Q: What does r²SCAN+rVV10 give for monoclinic CuCdGaS₃ (copper cadmium gallium sulfide) (space group Cm)?
A: The magnetic moment is 0.00 μB/formula unit.

Q: What does r²SCAN give for Hf32CuC28S8 (space group P-3m1)?
A: The magnetic moment is 0.00 μB/formula unit.

Task: estimate the r²SCAN result for LaNiGa7 (space group Cmcm).
Answer: magnetic moment 0.00 μB/formula unit

Task: estimate the MS1 result for monoclinic Cu₄CoSi₂S₇ (space group C2) (remark: not the ground state).
Answer: magnetic moment 3.00 μB/formula unit

Task: estimate the r²SCAN result for monoclinic Sr₅CdNb₃₆O₉₆ (strontium cadmium niobium oxide) (space group C2).
Answer: magnetic moment 0.00 μB/formula unit

Task: estimate the r²SCAN result for orthorhombic Eu₂Si (europium silicide) (space group Pnma).
Answer: magnetic moment 14.00 μB/formula unit

Q: What does LDA give for monoclinic FeMnO₃ (iron manganese oxide) (space group P2₁/m) (remark: another spin order may be lower)?
A: The magnetic moment is 7.00 μB/formula unit.

Task: estimate the TM result for MnAl2 (space group P6/mmm) (remark: not the ground state).
Answer: magnetic moment 1.73 μB/formula unit

Q: What does r²SCAN+rVV10 give for rhombohedral U(OH)₃Cl (space group R3m)?
A: The magnetic moment is 2.0 μB/formula unit.

Task: estimate the GGA-PBE result for monoclinic Ca₂CoTaO₆ (calcium cobalt tantalum oxide) (space group P2₁/c).
Answer: magnetic moment 0.00 μB/formula unit

Task: estimate the r²SCAN result for SrAuSb (space group P63/mmc).
Answer: magnetic moment 0.00 μB/formula unit

Task: estimate the r²SCAN+rVV10 result for orthorhombic Ta₃SiBi₂ (space group Cmce).
Answer: magnetic moment 0.00 μB/formula unit

Task: estimate the r²SCAN+U+rVV10 result for triclinic Tl₆Mn₃Br₁₄ (thallium manganese bromide) (space group P1).
Answer: magnetic moment 5.00 μB/formula unit

Q: What does r²SCAN+rVV10 give for cubic antiperovskite Mg₃SbN?
A: The magnetic moment is 0.00 μB/formula unit.

Q: What does GGA-PBE give for monoclinic Nb₂TiRuO₈ (niobium titanium ruthenium oxide) (space group P2/m)?
A: The magnetic moment is 0.49 μB/formula unit.

Task: estimate the r²SCAN result for Ti2Au3 (space group P4/nmm).
Answer: magnetic moment 0.00 μB/formula unit